Within r2SCAN, Ni2SrP2 [P4/nmm] is found to have a shortest Ni–P distance of 2.27 angstrom and a shortest Sr–P distance of 3.09 angstrom.